First-principles data

crystal, symmetry, system, method, "ρph(77 K) from Ziman's formula (r2SCAN, with any SOC correction) [μΩ·cm]"
CsAuZn2, R3m, spin-orbit: if heavy, "the Boltzmann equation for a metal (r²SCAN, scaled by Ziman's formula, with PBEsol's spin-orbit correction)", 5.48